[DFT (r2SCAN)] Hf1 Pd1 Sb1 (Pnma): imaginary part of the dielectric constant due to interband transitions at 0.5 eV = 43, imaginary part of the dielectric constant due to interband transitions at 0.75 eV = 27, imaginary part of the dielectric constant due to interband transitions at 1 eV = 26, imaginary part of the dielectric constant due to interband transitions at 1.25 eV = 23, imaginary part of the dielectric constant due to interband transitions at 1.5 eV = 20, imaginary part of the dielectric constant due to interband transitions at 2 eV = 18
[DFT (r2SCAN)] Mg2 Ni3 Zn1 (P6₃/mmc): imaginary part of the dielectric constant due to interband transitions at 3 eV = 11, imaginary part of the dielectric constant due to interband transitions at 5 eV = 4.7
[DFT (r2SCAN)] Ti5SiSb2 (I4/mcm): imaginary part of the dielectric constant due to interband transitions at 3 eV = 13, imaginary part of the dielectric constant due to interband transitions at 5 eV = 11
[DFT (r2SCAN)] Pd1 Sr2 (Pnma): imaginary part of the dielectric constant due to interband transitions at 3 eV = 6.6, imaginary part of the dielectric constant due to interband transitions at 5 eV = 2.7